## V₃In₂Sn₅ (Amm2)
r2SCAN results
volumetric mass density: 6.46 g/cc
energy relative to the most stable decomposition products: 46 meV per atom
atomisation energy per atom: 3.55 eV per atom
electronic DOS g(EF): 0.20 per eV per atom

## ZnTe/CdS₀.₄₃₇₅Se₀.₅₆₂₅ heterojunction (substrate: ZnTe(001))
HSE06+SOC results
conduction band offset ΔEc (positive if lower in ZnTe): -1.326 eV
valence band offset ΔEv (positive if lower in CdS₀.₄₃₇₅Se₀.₅₆₂₅): 0.928 eV
calculated bandgap of ZnTe: 1.989 eV
calculated bandgap of CdS₀.₄₃₇₅Se₀.₅₆₂₅: 1.591 eV

## gadolinium oxyfluoride (P4/nmm)
r2SCAN results
conduction-band effective mass parallel to the ab plane: 6.1 m_0
me*[001]: 4.8 m_0

## Zr₆CBi (R3̄)
AM05 results
average volume per atom: 20.7 Å^3/atom

## Ag3Sn2Si3P6 (I-43m), Ge on P's site
HSE06 results
E(0/1−) - E_VBM: 0.02 eV
E_CBM - E(0/1−): 0.49 eV

## Pd₂AuTe₆ (P3̄1m), (112̄0)-oriented surface, 14.2 Å thick
PBEsol results
DOS within ~0.2 eV of EF: 0.360 states/eV per atom

## iron oxyfluoride (Pmn2₁), T = 300 K
r²SCAN+U results
frequency at 50% cumulative lattice thermal conductivity: 107 cm⁻¹
frequency at 90% cumulative lattice thermal conductivity: 274 cm⁻¹

## Sc₃Rh₂Cu (P4/mmm)
r2SCAN results
shear modulus: 53.3 GPa
elastic modulus: 140 GPa
Poisson's ratio: 0.32
volumetric mass density: 6.70 g/cc
incompressibility K: 127 GPa
universal elastic anisotropy index: 0.04